Calculated properties

Crystal  Space group  Theory  Result
tetragonal Ca$_2$NiRh$_4$As$_3$  No. 115  DFT (r2SCAN)  unit cell volume 172.5 Å³; number of formula units Z 1
La5Ni2  C2/c  DFT (r2SCAN)  unit cell volume (Z = 4) 817.0 Å³
LuFe2SiC  Cmcm  DFT (r2SCAN)  unit cell volume (20 atoms) 260.0 Å³
cubic perovskite AgNiF3  Pm-3m  r2SCAN+U  unit cell volume 61.55 Å³; number of formula units Z 1